Calculations on Al4Y in Imma with r2SCAN yield a ρλ product along the least favorable axis of 30.6 ×10⁻¹⁶ Ω m². Calculations on MgNiAu2O6 in C2/c with r2SCAN+U yield a ρλ product along the least favorable axis of 118 ×10⁻¹⁶ Ω m² and a current spin polarisation P of 100 %.